nickel magnesium arsenide NiMgAs (F-43m) by RPA@r2SCAN (remark: doubtful: it includes the strain energy of another functional's geometry) => formation energy -0.44 eV per atom
CaLi2GeO4 (I-42m), lithium on the germanium site (Li_Ge) by r2SCAN with HSE06 band edges => unpaired-electron count n_unp at a net charge of +3 0.00, unpaired-electron count n_unp at a net charge of +2 1, unpaired-electron count n_unp at a net charge of 0 1, unpaired-electron count n_unp at a net charge of -1 0.00, unpaired-electron count n_unp at a net charge of -2 1, unpaired-electron count n_unp at a net charge of -3 0.00
ScZrInAl (P4mm) by r2SCAN meta-GGA => magnitude of CQ(Zr) 13.6 MHz, highest Zr NQR frequency 4.08 MHz, Vzz(In) -14.3 ×10²¹ V/m², In-site field-gradient asymmetry parameter 0.00, magnitude of CQ(In) 267 MHz, highest In NQR frequency 44.5 MHz
C12H12BN8O4PbRe (P-1) by r2SCAN+rVV10 => elastic modulus c11 32.7 GPa, elastic modulus c12 13.1 GPa, elastic modulus c13 13.1 GPa, elastic modulus c22 21.4 GPa, elastic modulus c23 8.3 GPa, elastic modulus c33 30.3 GPa